Computed values

We ran r2SCAN+rVV10 on Li₂AgSb (110) on top of RuGe (110) and found that its W_sep is 1.82 J/m^2, its smallest cross-interface atomic separation is 2.58 angstrom and its interface dipole Δ is -1.19 eV.

We ran r2SCAN+rVV10 on triclinic C₁₁H₉Cl₂N₃O₄ [P-1, #2] and found that its formation enthalpy is -0.29 eV per atom.

When orthorhombic chromium(III) arsenate [Cmmm, #65] is calculated with hybrid DFT (HSE06), the high-frequency relative permittivity is 4.58, the refraction index is 2.14, the birefringence magnitude is 0.190, the reflectance R (hν < E_g) is 0.132 and the electronic polarizability is 7.42 Å³ per formula unit.

We ran optB88-vdW on tetragonal AlCu₂BaS₄ [I-42m, #121] and found that its density of states N(E) averaged over approximately E_F ± 0.2 eV is 0.481 states/eV per atom.